Simulation summary

Hf2VWC4 (hafnium vanadium tungsten carbide) (C2/m) by r²SCAN → mean distance from the V site to its 6 nearest neighbours 2.166 Å